First-principles data

## Ca2La3Si3O13 (space group P63/m)
DFT (r2SCAN) results
magnetisation μ0M: 0.040 T

## C4H8CoO7 (space group P-1)
r²SCAN+U+rVV10 results
magnetisation μ0M: 0.19 T

## Sr12MgZn5 (space group Immm)
DFT (r2SCAN) results
magnetisation μ0M: 0.00 T
spin polarisation at the Fermi level: -5 %

## Ba2Cr7O14 (space group R-3m)
r²SCAN+U results
magnetisation μ0M: 0.79 T
spin polarisation at the Fermi level: 100 %

## Eu2VF8 (space group P-1)
r²SCAN+U results
magnetisation μ0M: 1.11 T
spin polarisation at the Fermi level: 100 %

## FrPu2Cl6 (space group C2/m)
r²SCAN+U results
magnetisation μ0M: 0.35 T

## pyrochlore Pb2Eu2O7
DFT (r2SCAN) results
magnetisation μ0M: 0.89 T

## VSI (space group P21/m)
r²SCAN+rVV10 results
magnetisation μ0M: 0.30 T
spin polarisation at the Fermi level: 100 %

## Cd2PaVO6 (space group R3)
DFT (r2SCAN) results
magnetisation μ0M: 0.18 T